V6CoRh5 [Immm, #71] / r2SCAN meta-GGA / dNN(V–Rh): 2.57 Å / dNN(V–Co): 2.59 Å
Sc4Ag2ZnIn [R-3m, #166] / r2SCAN meta-GGA / absorptive part of the interband relative permittivity at 3 eV: 8.0 / absorptive part of the interband relative permittivity at 5 eV: 6.8
C8H34Co4N4O18P6 [P-1, #2] / r2SCAN+rVV10 / E_above_hull: 114 meV/atom / cohesive energy of the solid: 4.30 eV per atom / density: 2.11 g/cm3
KCu2Se2(105) surface [I4/mmm, #139] / r2SCAN+rVV10 / E_vac − EF: 4.0 eV
(NH4)2SO3·H2O [P21/c] / r2SCAN+rVV10 shifted to the HSE06 gap / index of refraction along b at a wavelength of 589 nm: 1.54 / n(589 nm, E ⊥ ab): 1.54 / RI at 589 nm (along a): 1.55; vs experiment: refractive index = 1.515 (monoclinic, at 589 nm)
CrNi2AuN [P4/mmm] / PET-OMat-S (machine-learned potential) (remark: not the ground state) / lowest zone-center optical phonon frequency (negative if imaginary): 119.5 cm⁻¹
CoAg2Cu [R3m], (11-20) surface, 6.8 Å film / HSE06 hybrid DFT (remark: doubtful: the run may have ended in a false, metastable or unconverged electronic or spin state) / E_vac − EF: 4.1 eV
Ca2GeO4 [I4/mmm, #139], under an applied pressure of 16 GPa / r2SCANh / calculated minimum vertical band gap: 6.452 eV